Calculated properties

perturbation theory (r²SCAN+U) run on alpha-tin(II) tungstate, temperature: 900, bands: hse06, carriers: electrons, doping: 19 finished: electronic relative permittivity ε_el provided to AMSET = 6.3
perturbation theory (r²SCAN) run on Br2CeO (P63/mmc, no. 194) finished: electronic relative permittivity ε_el provided to AMSET = 7.0